Calculated properties

| crystal | symmetry | method | result |
|---|---|---|---|
| Mg4Pt2InSi | P-6m2 | DFT (r2SCAN) | electrons per atom (filled shells, Si 3p) 3.6; band centre from the Fermi level (filled shells, Si 3p) -3.52 eV |
| Li2CePmSe4 | P2/m, monoclinic | DFT (r2SCAN) | mean electron mass 0.59 electron masses |